First-principles data

Formula & Symmetry & Functional & Result \\
\hline
β-HgS & F-43m & DFT (LDA) & unit-cell volume 198.7 Å³; number of atoms in the cell 8 \\
NaThAgAs$_{2}$ (sodium thorium silver arsenide) & P3m1 & DFT-r2SCAN & volume of the conventional unit cell 125.3 Å³; number of formula units Z 1; volume per atom 25.07 Å³ \\
ordered Mg$_{0.5}$Zn$_{0.5}$LaIn & Immm & DFT-r2SCAN & unit cell volume 332.0 Å³; number of atoms in the cell 12; volume per atom 27.66 Å³ \\
BiSbTe$_{3}$ & C2/m & PBE+D3(BJ) & volume of the conventional unit cell 647.3 Å³; number of atoms in the cell 20; volume per atom 32.37 Å³ \\